Calculated properties

We ran r2SCAN on Sr4HfTi3O12 [Cmmm, no. 65] and found that its distance to the next valence band is 0.00 eV. We ran r2SCAN on RbTl2Rh3F12 [R-3m] and found that its distance to the next valence band is 0.05 eV. When Cs2(NO2)(NO3) [Ima2, no. 46] is calculated with r2SCAN, the distance to the next valence band is 0.00 eV. We ran r2SCAN on BaPd(SeO3)2 [C2/c, no. 15] and found that its distance to the next valence band is 0.00 eV. When Ag3In(AsO4)2 [C2/m, no. 12] is calculated with r2SCAN, the distance to the next valence band is 0.37 eV. We ran r2SCAN on CsAlW2O8 [P-3m1, no. 164] and found that its distance to the next valence band is 0.03 eV. We ran r2SCAN+rVV10 on RbAg2NbCl8 [P-1] and found that its distance to the next valence band is 0.68 eV. When Rb2Se3O7 [P-1, no. 2] is calculated with r2SCAN, the distance to the next valence band is 0.01 eV. When CuAu-ordered Ga0.5Al0.5As is calculated with r2SCAN, the distance to the next valence band is 0.00 eV. We ran r2SCAN+rVV10 on Sc2Te3 [R-3c, no. 167] and found that its distance to the next valence band is 0.10 eV. When PtSiS [Pbca] is calculated with r2SCAN, the distance to the next valence band is 0.00 eV. When ZrAs8O18 [C2/c, no. 15] is calculated with r2SCAN, the distance to the next valence band is 0.00 eV. When Cs3LaPm2S6 [C2/m, no. 12] is calculated with r2SCAN+rVV10, the distance to the next valence band is 0.00 eV. When ThPaN3 [Pnma] is calculated with r2SCAN, the distance to the next valence band is 0.17 eV. We ran r2SCAN+rVV10 on TlCdCl3 [Pnma, no. 62] and found that its distance to the next valence band is 0.00 eV. We ran r2SCAN on KPO2NH [R-3, no. 148] and found that its distance to the next valence band is 0.00 eV. When RaGe6N8 [Imm2, no. 44] is calculated with r2SCAN, the distance to the next valence band is 0.15 eV. We ran r2SCAN+rVV10 on C34H28N6O2 [P-1, no. 2] and found that its distance to the next valence band is 0.05 eV. We ran r2SCAN on Mg8B5N10I [Imma, no. 74] and found that its distance to the next valence band is 0.00 eV. When ThH2S [Pmmn, no. 59] is calculated with r2SCAN, the distance to the next valence band is 0.54 eV. We ran r2SCAN+rVV10 on C20H20F4N8O10 [P-1, no. 2] and found that its distance to the next valence band is 0.02 eV. When YVRh2Sb2 [Pmn21, no. 31] is calculated with r2SCAN, the distance to the next valence band is 0.06 eV. When KAuC2 [P4/mmm] is calculated with r2SCAN, the distance to the next valence band is 0.00 eV. When RbZnSb [P-6m2, no. 187] is calculated with r2SCAN+rVV10, the distance to the next valence band is 0.00 eV. We ran r2SCAN on ilmenite CdTiO3 [R-3] and found that its distance to the next valence band is 0.00 eV. When C7H14N4O3 [P-1, no. 2] is calculated with r2SCAN+rVV10, the distance to the next valence band is 0.01 eV. We ran r2SCAN+rVV10 on Rb2CuBr3 [Pnma] and found that its distance to the next valence band is 0.00 eV. We ran r2SCAN+rVV10 on SrGa2Te4 [I422, no. 97] and found that its distance to the next valence band is 0.05 eV. When Ra2MgWO6 [Fm-3m, no. 225] is calculated with r2SCAN, the distance to the next valence band is 0.00 eV. We ran r2SCAN on In2S3 [Fddd, no. 70] and found that its distance to the next valence band is 0.00 eV. We ran r2SCAN+rVV10 on Ag2MgSiTe4 [I-42m, no. 121] and found that its distance to the next valence band is 0.00 eV. We ran r2SCAN on Ba3Ca4Sn4 [Immm, no. 71] and found that its distance to the next valence band is 0.03 eV.